[r²SCAN0] Rh (Fm-3m): Debye temperature = 533 K [measured: Debye temperature 480 K (fcc)]